Calculated properties

According to DFT-r2SCAN, Sc5CBi2Sb in P4/mmm, #123 has a formation energy relative to the convex hull of 26 meV atom⁻¹, a cohesive energy (E_coh) of 4.74 eV atom⁻¹, a Fermi-level density of states of 0.66 per eV per atom, an unrenormalized Sommerfeld coefficient γ_0 of 14.04 mJ/(mol K²), a D_calc of 6.28 g/cc and a formation energy E_f calculated with spin–orbit coupling (SOC) of -0.852 eV atom⁻¹. At the DFT-r2SCAN level, intermetallic Sc4RhAl12 in Im-3m, #229 shows a formation energy relative to the convex hull of 44 meV atom⁻¹, a cohesive energy (E_coh) of 4.35 eV atom⁻¹, a Fermi-level density of states of 0.31 per eV per atom, an unrenormalized Sommerfeld coefficient γ_0 of 12.6 mJ/(mol K²) and a D_calc of 3.45 g/cc. At the r²SCAN+rVV10, harmonic, at constant volume level, the copper germanide Cu8Ge3 in P2_1/m, #11 shows a harmonic phonon specific heat C_ph at 298 K using the r2SCAN functional of 262 J/(mol K). At the PBEsol+DMFT level, the cobalt silicide Co3Si in Cmcm, #63 shows a Sommerfeld constant of 43.96 mJ/(mol K²). According to PBEsol+DMFT, LaNiRhSn2 in P4/nmm has a Sommerfeld constant of 6.570 mJ/(mol K²). At the PBEsol+DMFT level, intermetallic HfNb in Fd-3m, #227 shows a Sommerfeld constant of 9.014 mJ/(mol K²). According to DFT-r2SCAN, the titanium antimonide Ti4Sb in Imma, #74 has a formation energy relative to the convex hull of 68 meV atom⁻¹, a cohesive energy (E_coh) of 4.54 eV atom⁻¹, a Fermi-level density of states of 0.75 per eV per atom, an unrenormalized Sommerfeld coefficient γ_0 of 8.85 mJ/(mol K²), a D_calc of 5.95 g/cc and a formation energy E_f calculated with spin–orbit coupling (SOC) of -0.285 eV atom⁻¹. According to DFT-r2SCAN, intermetallic MgIrGa in I4mm, #107 has a cohesive energy (E_coh) of 4.34 eV atom⁻¹, a Fermi-level density of states of 0.33 per eV per atom, an unrenormalized Sommerfeld coefficient γ_0 of 2.34 mJ/(mol K²), a D_calc of 10.47 g/cc and a formation energy E_f calculated with spin–orbit coupling (SOC) of -0.429 eV atom⁻¹. According to DFT-r2SCAN, intermetallic Y5Co2Ir in I4/mcm, #140 has a formation energy relative to the convex hull of 49 meV atom⁻¹, a cohesive energy (E_coh) of 4.96 eV atom⁻¹, a Fermi-level density of states of 0.74 per eV per atom, an unrenormalized Sommerfeld coefficient γ_0 of 14.08 mJ/(mol K²), a D_calc of 6.85 g/cc and a formation energy E_f calculated with spin–orbit coupling (SOC) of -0.307 eV atom⁻¹. At the DFT-r2SCAN level, intermetallic Co4ZnGa11 in P2/m, #10 shows a formation energy relative to the convex hull of 0.0 meV atom⁻¹, a cohesive energy (E_coh) of 3.42 eV atom⁻¹, a Fermi-level density of states of 0.35 per eV per atom, an unrenormalized Sommerfeld coefficient γ_0 of 13.3 mJ/(mol K²) and a D_calc of 7.28 g/cc. According to r²SCAN+rVV10, AsTeCl in P3m1, #156 has a vibrational entropy S_vib at T = 50 K of 18.3 J/(mol K), a vibrational entropy S_vib at T = 100 K of 49.8 J/(mol K), a vibrational entropy S_vib at T = 200 K of 94.2 J/(mol K), a vibrational entropy S_vib at T = 298 K of 122.4 J/(mol K), a vibrational entropy S_vib at T = 600 K of 174.0 J/(mol K) and a vibrational entropy S_vib at T = 1000 K of 211.8 J/(mol K). According to DFT-r2SCAN, GdSeS in P2_1/c, #14 has a formation energy relative to the convex hull of 20 meV atom⁻¹, a cohesive energy (E_coh) of 5.07 eV atom⁻¹, a Fermi-level density of states of 0.05 per eV per atom, an unrenormalized Sommerfeld coefficient γ_0 of 0.33 mJ/(mol K²) and a D_calc of 6.71 g/cc.